Simulation summary

NiGa4Al (space group I4/mcm) | r2SCAN | Al 3p electron count per atom (filled states): 2.0 | E_F-referenced center of mass of the occupied Al 3p partial DOS: -4.89 eV
rhombohedral Cs8Au4HCl3 (space group #166) | r2SCAN+rVV10 | Cl 3p electron count per atom (filled states): 5.8 | occupied Cl 3p band centre relative to the VBM: -2.72 eV